Simulation summary

compound  symmetry  theory  unit cell volume (Z = 2) [Å³]  volume per atom [Å³]
IrMoTi6  Pmmn  r2SCAN meta-GGA  258.6  16.16